DFT results

Rb₄ThMo₄O₁₆ [C2/c, no. 15], Mo-on-Th antisite, in the growth that favours it most | r2SCAN with HSE06 band edges | defect formation energy with EF halfway between the VBM and CBM 1.30 eV
Cu2ZnSnSeS3 [P1], S vacancy, site 1a at 0.34 0.38 0.23, in the growth that favours it most | r2SCAN with HSE06 band edges (remark: further charges may be stable) | defect formation energy with EF halfway between the VBM and CBM 1.26 eV
GaAlSb₂ [R3m, no. 160], Si replacing Ga, in the growth that favours it most | r2SCAN+rVV10 with HSE06 band edges | defect formation energy with EF halfway between the VBM and CBM 0.75 eV
Sc₂SeS₂ [Immm, no. 71], Mg replacing Sc, in the growth that favours it most | r2SCAN with HSE06 band edges (remark: further charges may be stable) | defect formation energy with EF halfway between the VBM and CBM 0.51 eV
TiSn₂O₄ [P4₂/mbc, no. 135], Cl replacing O, site 8h at 0.1 0.62 0, in the growth that favours it most | r2SCAN with HSE06 band edges | defect formation energy with EF halfway between the VBM and CBM 1.22 eV
chalcopyrite zinc silicon diphosphide, H in an interstitial position, in the growth that favours it most | r2SCAN with HSE06 band edges | defect formation energy with EF halfway between the VBM and CBM 1.74 eV
Cs₂Ba₃Cu₂Sb₂S₁₀ [C2/m, no. 12], Ba monovacancy, site 2a at 0 0 0, in the growth that favours it most | r2SCAN+rVV10 with HSE06 band edges (remark: further charges may be stable) | defect formation energy with EF halfway between the VBM and CBM 0.27 eV
MgAl2O4 [Cmcm], interstitial Mg, in the growth that favours it most | r2SCAN with HSE06 band edges (remark: further charges may be stable) | defect formation energy with EF halfway between the VBM and CBM 4.80 eV
MgBe₂Te₃ [Cc, no. 9], F replacing Te, site 4a at 0.36 0.4 0.1, in the growth that favours it most | r2SCAN+rVV10 with HSE06 band edges | defect formation energy with EF halfway between the VBM and CBM 1.99 eV
TbBi₂O₄Br [P4/mmm, no. 123], Br monovacancy, in the growth that favours it most | r2SCAN with HSE06 band edges | defect formation energy with EF halfway between the VBM and CBM -0.54 eV
Pa₃Rh₃Sb₄ [I-43d, no. 220], Sn replacing Sb, in the growth that favours it most | r2SCAN with HSE06 band edges | defect formation energy with EF halfway between the VBM and CBM -0.01 eV
strontium hexafluorozirconate [Cmme, no. 67], O replacing F, site 8m at 0 0.08 0.15, in the growth that favours it most | r2SCAN with HSE06 band edges | defect formation energy with EF halfway between the VBM and CBM 1.19 eV
Cu2MgSiTeSe3 [Cm], Al on Si's site, in the growth that favours it most | r2SCAN with HSE06 band edges | defect formation energy with EF halfway between the VBM and CBM 0.10 eV
Rb₂PdF₆ [Fm-3m, no. 225], Cl replacing F, in the growth that favours it most | r2SCAN with HSE06 band edges | defect formation energy with EF halfway between the VBM and CBM 0.71 eV
4H-carborundum, Mn replacing C, site 2a at 0 0 0.19, in the growth that favours it most | r2SCAN with HSE06 band edges | defect formation energy with EF halfway between the VBM and CBM 5.69 eV
anhydrite (anhydrous calcium sulfate), N replacing O, site 8g at 0.17 0.51 0.25, in the growth that favours it most | r2SCAN with HSE06 band edges (remark: further charges may be stable) | defect formation energy with EF halfway between the VBM and CBM 2.50 eV